DFT results

Q: What does r2SCAN meta-GGA give for ZnLaPO in R-3m?
A: The mean electron mass is 0.29 m_e.

Task: estimate the r²SCAN+rVV10 result for PdK2Br2Cl2 in Pmm2.
Answer: mean electron mass 0.90 m_e

Q: What does GGA-PBEsol give for Zr2AuAg3K4S8 in C2 (+0.8% axial strain in the [001] direction)?
A: The mean electron mass is 0.36 m_e.

Task: estimate the r2SCAN meta-GGA result for GaRhF6 in R-3.
Answer: mean electron mass 2.80 m_e

Task: estimate the GLLB-SC result for C4H4O2 in P-1 (under an applied pressure of 2 GPa) (remark: doubtful).
Answer: mean electron mass 3.36 m_e

Q: What does r²SCAN+rVV10 give for CuK2IBr6 in I4/mmm?
A: The mean electron mass is 0.27 m_e.

Task: estimate the SG4 result for alpha-lead(II) oxide (strained +2.25% in shear between [100] and [001]).
Answer: mean electron mass 0.32 m_e

Q: What does r2SCAN meta-GGA give for Bi2MgO5 in P21/c?
A: The mean electron mass is 1.80 m_e.

Task: estimate the r2SCAN meta-GGA result for GaRbH2AsO4F3 in C2/c.
Answer: mean electron mass 0.56 m_e

Task: estimate the r2SCAN meta-GGA result for Ce3NpO8 in R-3m.
Answer: mean electron mass 13.00 m_e

Task: estimate the r²SCAN+rVV10 result for Rb5H3Cl2 in C2/m.
Answer: mean electron mass 0.72 m_e

Task: estimate the HSE06 hybrid DFT result for Sr3Al3Si2VO14 in P321 (remark: doubtful).
Answer: mean electron mass 2.60 m_e